First-principles data

* AgTa2Te4 (Pm): r2SCAN+rVV10 ⟨ε_2^inter⟩ (800–2500 nm) 12
* Sc2Zn6Si3 (P-62m): r²SCAN ⟨ε_2^inter⟩ (800–2500 nm) 27
* CaGaGe (Pnma): r²SCAN ⟨ε_2^inter⟩ (800–2500 nm) 25
* Ir2ZnSi (Cmcm): r²SCAN ⟨ε_2^inter⟩ (800–2500 nm) 26
* HfIr2Al3 (Pmc21): r²SCAN ⟨ε_2^inter⟩ (800–2500 nm) 23
* Sc5Ru4Cu (P4/mmm): r²SCAN ⟨ε_2^inter⟩ (800–2500 nm) 23
* Mg2VRh3 (Cmmm): r²SCAN ⟨ε_2^inter⟩ (800–2500 nm) 41
* YRhAl (P-62m): r²SCAN ⟨ε_2^inter⟩ (800–2500 nm) 44
* NdCoAsO (P4/nmm): r²SCAN ⟨ε_2^inter⟩ (800–2500 nm) 4.9
* Ti2Ni2Ag (P4/mbm): r²SCAN ⟨ε_2^inter⟩ (800–2500 nm) 36
* Ta2RhPt (P4/mmm): r²SCAN ⟨ε_2^inter⟩ (800–2500 nm) 19
* Y2MgBi (P4/mmm): r2SCAN+rVV10 ⟨ε_2^inter⟩ (800–2500 nm) 17
* La2SnN (Cccm): r2SCAN+rVV10 ⟨ε_2^inter⟩ (800–2500 nm) 20
* YCu9Ga2 (I41/amd): r²SCAN ⟨ε_2^inter⟩ (800–2500 nm) 53
* CaRuRhAs2 (I-4m2): r²SCAN ⟨ε_2^inter⟩ (800–2500 nm) 19
* ScNi2Al (P63/mmc): r²SCAN ⟨ε_2^inter⟩ (800–2500 nm) 21
* LiLa2Rh4P3 (P-4m2): r²SCAN ⟨ε_2^inter⟩ (800–2500 nm) 29
* Ba2AuSi2 (C2/m): r²SCAN ⟨ε_2^inter⟩ (800–2500 nm) 18
* Zr2B3 (Cmcm): r²SCAN ⟨ε_2^inter⟩ (800–2500 nm) 26
* Zr5Sn3B (P63/mcm): r²SCAN ⟨ε_2^inter⟩ (800–2500 nm) 23
* SrCu4Sb2 (R-3m): r²SCAN ⟨ε_2^inter⟩ (800–2500 nm) 8.8
* CaNi2GeP (I4mm): r²SCAN ⟨ε_2^inter⟩ (800–2500 nm) 21
* NbV2 (P63/mmc): r²SCAN ⟨ε_2^inter⟩ (800–2500 nm) 52
* Nb5Ni4As4 (I4/m): r²SCAN ⟨ε_2^inter⟩ (800–2500 nm) 42
* Hf5In2C3 (R-3m): r²SCAN ⟨ε_2^inter⟩ (800–2500 nm) 22
* PdAu2 (I4/mmm): r²SCAN ⟨ε_2^inter⟩ (800–2500 nm) 18
* Y10Ge3Sb3 (P-62m): r²SCAN ⟨ε_2^inter⟩ (800–2500 nm) 18
* Ti2Fe2Rh2InGa (P-4m2): r²SCAN ⟨ε_2^inter⟩ (800–2500 nm) 36
* Nb6NiSn2 (P-62m): r²SCAN ⟨ε_2^inter⟩ (800–2500 nm) 44
* PtCu3 (I4/mmm): r²SCAN ⟨ε_2^inter⟩ (800–2500 nm) 44
* CaLaTe2 (P4/mmm): r2SCAN+rVV10 ⟨ε_2^inter⟩ (800–2500 nm) 0.87
* Ba2PtGaN (P21/m): r2SCAN+rVV10 ⟨ε_2^inter⟩ (800–2500 nm) 8.0